Simulation summary

InNi2Y (space group P63/mmc, no. 194) | PBEsol+DMFT | Sommerfeld coefficient γ: 7.744 mJ/(mol K²)